At the r2SCAN level, TiNi2Al (space group Fm-3m) shows a volume of the conventional unit cell of 199.9 Å³ and a number of atoms in the cell of 16.
According to HSE06, ZrB2O4F2 (space group Amm2) has a unit-cell volume (18 atoms) of 274.7 Å³ and a volume per atom of 15.26 Å³.